{"compound": "Ba2N2Br", "space_group": "C2/c, no. 15", "system": "-0.8% uniaxial strain along [100]", "method": "DFT-r2SCAN", "distance from bromine to the furthest atom in its first coordination sphere [Å]": 3.442, "mean strain normal to the load axis [%]": 0.277}